Computed values

vacancy-ordered double perovskite Rb₂PtI₆ by r2SCAN+rVV10 → compression modulus 16 GPa
hexagonal CaS (space group P6₃/mmc) by DFT-r2SCAN → compression modulus 60 GPa; vs measured: CaS (Fm-3m): bulk modulus 64 GPa
cubic TiPtPb (space group F4̄3m) by DFT-HSE06 → compression modulus 143 GPa
orthorhombic Ba₆PtTi₂O₁₁ (space group Immm) by r2SCAN+rVV10 → compression modulus 118 GPa
Dy3InS6 (space group Pnnm) by DFT-r2SCAN → compression modulus 88 GPa
monoclinic WO(SO₄)₂ (space group P2₁/c) by r2SCAN+rVV10 → compression modulus 18 GPa
tetragonal IrAl₄Ge (space group I4₁/amd) by DFT-r2SCAN → compression modulus 110 GPa
lautite (CuAsS) by DFT-r2SCAN → compression modulus 76 GPa